CoGa2Al6 [Immm] by PBEsol => volume of the conventional unit cell (18 atoms) 304.6 Å³
Fe3GaSi2 [P6/mmm] by PET-OMat-S (machine-learned potential) => unit cell volume (6 atoms) 80.94 Å³, volume per atom 13.49 Å³
Mg$_{10}$RhNi$_3$ [P6$_3$/mmc] by PBE => unit cell volume 503.4 Å³, number of formula units Z 2, volume per atom 17.98 Å³
KPdVF6 [R3] by r2SCAN+U => volume of the conventional unit cell (hexagonal axes) 408.2 Å³, number of formula units Z 3
Cu$_2$MoCl$_6$ [R-3] by rev-vdW-DF2 => volume of the conventional unit cell (hexagonal axes) 582.8 Å³, number of atoms in the cell 27
ordered Ta$_{0.75}$Nb$_{0.25}$P [Cm] by PET-OMAD-S (machine-learned potential) => unit cell volume (16 atoms) 239.4 Å³
Rb$_2$AgBr$_7$ [I4/mmm] by HSE06 => unit cell volume 749.1 Å³, number of formula units Z 2, volume per atom 37.46 Å³
VW [Pm-3m] by PBEsol => conventional cell volume (Z = 1) 28.32 Å³
V$_3$Ru$_2$ [P4/mmm] by PBEsol => conventional cell volume (Z = 2) 130.3 Å³
indium gallium zinc oxide [R3m] by r2SCAN => conventional cell volume (hexagonal axes) 244.4 Å³, number of formula units Z 3, volume per atom 11.64 Å³
Mg$_2$CdPb [F-43m] by revPBE => unit cell volume 414.7 Å³, number of atoms in the cell 16
Sr2ThLi2S5 [C2/m] by r2SCAN => cell volume 466.1 Å³, number of atoms in the cell 20
KLaSn$_2$O$_6$ [P4/mmm] by MACE-MPA-0 (machine-learned potential) => unit cell volume (10 atoms) 138.2 Å³
GaSn3As5 [P-4] by r2SCAN+rVV10 => conventional cell volume (72 atoms) 1899 Å³
Cd$_5$ZnS$_5$Te [Cm] by r2SCAN => unit cell volume (Z = 2) 563.4 Å³, volume per atom 23.48 Å³
ScInO$_3$ [R32] by PBE => volume of the unit cell (hexagonal axes, Z = 6) 376.4 Å³, volume per atom 12.55 Å³
La$_2$ZrBe$_4$ [R-3m] by r2SCAN+rVV10 => unit cell volume (hexagonal axes, 21 atoms) 378.0 Å³
LiBaIn$_2$I$_5$ [Cmc2$_1$] by r2SCAN+rVV10 => unit cell volume (36 atoms) 1369 Å³
MgPt [P4/mmm] by r2SCAN => volume of the unit cell 30.92 Å³, number of formula units Z 1
Nb$_8$Cu [Fmmm] by PBEsol => unit cell volume 610.0 Å³, number of atoms in the cell 36
Na$_5$OsO$_4$N [Cmcm] by r2SCAN => unit cell volume 598.4 Å³, number of atoms in the cell 44, volume per atom 13.60 Å³
K$_2$LiMoO$_3$F$_3$ [R3] by PET-OMat-S (machine-learned potential) => conventional cell volume (hexagonal axes, Z = 3) 476.1 Å³
B2 MgAu [Pm-3m] by PET-MAD-S 1.6 (machine-learned potential) => cell volume (2 atoms) 35.24 Å³
ZrZnGa [P6$_3$/mmc] by r2SCAN => unit cell volume 102.4 Å³, number of atoms in the cell 6, volume per atom 17.06 Å³
Mg2Zr2Cd [I4/mmm] by HSE06 => unit cell volume (10 atoms) 219.1 Å³
Ta$_2$S$_5$ [Cmmm] by SCAN+rVV10 => cell volume V 337.5 Å³, number of atoms in the cell 14
Sr₂LaRuO₆ [R3̄, #148] by MACE-MPA-0 (machine-learned potential) => unit cell volume (hexagonal axes) 453.6 Å³, number of atoms in the cell 30
BiThI$_7$ [C2/m] by r2SCAN+rVV10 => unit cell volume 1602 Å³, number of atoms in the cell 36, volume per atom 44.51 Å³
W$_2$Mo [Cmmm] by GAM => cell volume 190.2 Å³, number of formula units Z 4
Zr$_2$CoNi$_6$ [C2/m] by r2SCAN => volume of the unit cell 228.4 Å³, number of formula units Z 2, volume per atom 12.69 Å³
CaAg$_3$Ga$_2$ [Cmmm] by HSE06 => unit cell volume (12 atoms) 239.8 Å³
PbSiN$_2$ [I-42d] by MACE-MPA-0 (machine-learned potential) (remark: doubtful: it relaxed to a cell whose proportions differ from the given one's by over 8%) => volume of the conventional unit cell (16 atoms) 218.6 Å³